First-principles data

## KNaAmF6 in #2
r²SCAN shifted to the HSE06 gap results
index of refraction at 589 nm along a principal axis tilted 5° from b: 1.56
589 nm refractive index for polarization 48° off the c-axis: 1.59
589 nm refractive index for polarization 42° off the c-axis: 1.61

## TaFeNiAl in #216
r2SCAN results
lowest optical phonon frequency at Γ (imaginary shown as negative): 199.1 1/cm

## Sc2NpO6 in P42/mnm
r2SCAN results
net magnetization: 0.0 μB per atom

## Cs5AgPoO2 in P4/mmm
r²SCAN+rVV10 results
minimum silver–oxygen bond distance d_min: 2.01 Å
minimum cesium–oxygen bond distance d_min: 2.92 Å
minimum cesium–polonium bond distance d_min: 3.99 Å